Calculated properties

| Crystal | Space group | Theory | Result |
|---|---|---|---|
| MnSiO3 | P21/c | r2SCAN0 | unit cell volume (Z = 8) 453.2 Å³ |
| V2MnAg2O7 | No. 113 | r2SCAN+U | unit cell volume (Z = 2) 364.6 Å³ |
| Al4Ga3InN2Sb6 | No. 8 | SevenNet-0 (machine-learned potential) | unit cell volume 873.5 Å³; number of formula units Z 2 |
| Lu3InN2 | P63/mmc | r2SCAN+rVV10 | unit cell volume (Z = 2) 204.1 Å³; volume per atom 17.01 Å³ |